First-principles data

Formula	Space group	System	Theory	Result
HgCd2STe2	Imm2	-	GGA-PBEsol	minimum optical phonon frequency ω_min at the Γ point (imaginary modes negative) 21.20 1/cm
CuGaO2	I-42d	-	PET-OMat-S (machine-learned potential)	minimum optical phonon frequency ω_min at the Γ point (imaginary modes negative) -57.52 1/cm
Zn3CdSe3Te	P3m1	-	optPBE-vdW	minimum optical phonon frequency ω_min at the Γ point (imaginary modes negative) 26.18 1/cm
Mg3Cu2In	P4/mmm	+0.75% biaxial strain in the (001) plane	GGA-PBEsol	minimum optical phonon frequency ω_min at the Γ point (imaginary modes negative) 58.73 1/cm
Cd3HgSe2Te2	P3m1	-	r²SCAN	minimum optical phonon frequency ω_min at the Γ point (imaginary modes negative) 18.98 1/cm; average κL at 300 K 1.429 W/(m·K); 300 K lattice thermal conductivity (LTC) transverse to the c axis 1.541 W/(m·K); κL,c(300 K) 1.204 W/(m·K); mean phonon thermal conductivity κph at 300 K, excluding phonon-isotope scattering 1.439 W/(m·K)
Hg6S5Se	C2/m	-	r²SCAN	minimum optical phonon frequency ω_min at the Γ point (imaginary modes negative) -144.0 1/cm
ZrIrAuIn	F-43m	-	MACE-MPA-0 (machine-learned potential)	minimum optical phonon frequency ω_min at the Γ point (imaginary modes negative) 26.70 1/cm
GaNaAsH	P3m1	-	PET-OMAD-S (machine-learned potential)	minimum optical phonon frequency ω_min at the Γ point (imaginary modes negative) 116.5 1/cm